Simulation summary

compound  space group  functional  remark  energy of mixing from FeTa2S6 and FeNb2S6 in the Cm structure [meV/atom]
FeTaNbS6  P1, no. 1  MS2  doubtful: it includes the strain energy of another functional's geometry  -0.208